Computed values

Q: What does r²SCAN give for Ga2CuPd4La (space group R-3m, no. 166)?
A: The volume is 17.3 Å^3/atom.

Task: estimate the r²SCAN result for Ga2InYN4 (space group I-4, no. 82) (biaxial ε∥ = -3.6%, (001) plane).
Answer: volume 13.6 Å^3/atom